Calculated properties

RuCoNi in P3m1
functional: WC
remark: another spin order may be lower
total magnetic moment per formula unit: 1.63 μB

Cu2TiSe3 in C2/m
functional: HSE06
total magnetic moment: 0.00 μB/formula unit

Ga3Si5P2 in R-3m
functional: r²SCAN
magnetic moment: 0.00 μB/formula unit

Si3C2S2 in P-4m2
functional: r²SCAN+rVV10
net magnetic moment: 0.00 μB per formula unit

LuCu5S4 in P21/m
functional: HSE06
magnetic moment: 0.00 μB per formula unit

Ni8Sn7V(BO3)16 in R-3
functional: r²SCAN+U
remark: the magnetic order is undecided
net magnetic moment: 1.00 μB per formula unit

La4Ga2O9 in P21/c
functional: r²SCAN
magnetic moment: 0.00 μB per formula unit

Li2MgCdSb2 in P-4m2
functional: HSE06
net moment per formula unit: 0.00 μB

Y2SnSe4 in Pnma
functional: r²SCAN+rVV10
total spin moment: 0.00 μB per formula unit

alpha-LaS2 in P21/c
functional: r²SCAN+rVV10
magnetic moment: 0.00 μB/formula unit

RbRu(NH3)6(ClO4)2Cl2 in R-3
functional: r²SCAN+rVV10
total magnetic moment: 1.00 μB per formula unit

FeIr3Rh in Cm
functional: r²SCAN
remark: not the ground state
magnetic moment: 3.74 μB per formula unit

Mn6GeSi in P4/mmm
functional: LDA
remark: not the ground state
total magnetic moment: 9.63 μB per formula unit

TlGdCu2F8 in I422
functional: r²SCAN
total spin moment per formula unit: 9.0 μB

TcSn15Ge31Si16S in P1
functional: r²SCAN
remark: the magnetic order is undecided
total spin moment: 3.00 μB/formula unit

WI6 in R-3
functional: r²SCAN+rVV10
magnetic moment: 0.00 μB per formula unit

Sc5Re2O12 in C2/m
functional: GGA-PBE
total magnetic moment per formula unit: 0.00 μB

SrFeSbO5 in C2/c
functional: r²SCAN
net moment per formula unit: 0.00 μB

CoPd7 in I4/mmm
functional: PBEsol+SOC
magnetic moment: 4.24 μB per formula unit

Ce3Pt4Ge2Si2 in Immm
functional: MS-B86bl
remark: another spin order may be lower
M_tot per f.u.: 1.47 μ_B

ScRuP in P-62m
functional: r²SCAN
total magnetic moment: 0.00 μB per formula unit

La3SiCl3 in I4132
functional: r²SCAN+rVV10
total magnetic moment: 0.00 μB per formula unit

TlF in P213
functional: GGA-PBE
net moment: 0.00 μB/formula unit

rhombohedral TiF3
functional: B3LYP
net moment per formula unit: 1.0 μB